Simulation summary

* defect stannite HgIn2Te4: BEEF-vdW lattice parameter a 6.372 angstrom, unit-cell parameter c 13.070 angstrom [expt.: a = 6.186, c = 12.37 Å (defect stannite)]